* ZrNbMo (I4mm, No. 107): PBEsol+DMFT electronic heat capacity coefficient γ 9.483 mJ/(mol K²)
* GdAlO3 (R-3c): r²SCAN vibrational entropy (50 K) 6.5 J/(mol K), vibrational entropy (100 K) 23.0 J/(mol K), vibrational entropy (200 K) 58.0 J/(mol K), vibrational entropy (298 K) 90.5 J/(mol K), vibrational entropy (600 K) 163.5 J/(mol K), vibrational entropy (1000 K) 224.0 J/(mol K)
* VNiP (P-62m): r²SCAN energy above hull 18 meV/atom, states at Fermi level 0.73 per eV per atom, unenhanced Sommerfeld coefficient 5.16 mJ/(mol K²), density 6.64 g/cm³
* Pt2PdGe (Fmmm): PBEsol+DMFT electronic heat capacity coefficient γ 1.556 mJ/(mol K²)
* Hf2Mn3Fe (R-3m): r²SCAN energy above hull 72 meV/atom, cohesive energy 4.65 eV/atom, states at Fermi level 0.86 per eV per atom, unenhanced Sommerfeld coefficient 12.12 mJ/(mol K²), density 10.49 g/cm³, formation energy with spin-orbit coupling -0.141 eV/atom
* La4AgGeO (Cmcm): r²SCAN energy above hull 74 meV/atom, cohesive energy 4.83 eV/atom, states at Fermi level 0.63 per eV per atom, unenhanced Sommerfeld coefficient 10.29 mJ/(mol K²), density 6.51 g/cm³
* BaRhInSn (R3m, No. 160): r²SCAN energy above hull 125 meV/atom, cohesive energy 3.84 eV/atom, states at Fermi level 0.60 per eV per atom, unenhanced Sommerfeld coefficient 5.68 mJ/(mol K²), density 6.92 g/cm³, formation energy with spin-orbit coupling -0.557 eV/atom
* GdMgPd (P-62m): r²SCAN energy above hull 0.0 meV/atom, cohesive energy 3.92 eV/atom, states at Fermi level 0.64 per eV per atom, unenhanced Sommerfeld coefficient 4.53 mJ/(mol K²), density 7.24 g/cm³
* amorphous Al25.8Ti7.6Sr6.4O60.2: r²SCAN+rVV10 (remark: a learned potential made the glass) vibrational entropy at 300 K 1.94 k_B per atom, zero-point energy 82.4 meV/atom
* FeNi12Sb3 (P4/mmm, No. 123): r²SCAN energy above hull 41 meV/atom, cohesive energy 4.35 eV/atom, states at Fermi level 0.88 per eV per atom, unenhanced Sommerfeld coefficient 33.1 mJ/(mol K²), density 9.61 g/cm³, formation energy with spin-orbit coupling -0.086 eV/atom
* Pb2HfNbO6 (I4/mmm, No. 139): PBEsol+DMFT electronic heat capacity coefficient γ 17.25 mJ/(mol K²)
* ZrRhGa (Pnma, No. 62): r²SCAN energy above hull 26 meV/atom, cohesive energy 5.53 eV/atom, states at Fermi level 0.46 per eV per atom, unenhanced Sommerfeld coefficient 3.24 mJ/(mol K²), density 8.60 g/cm³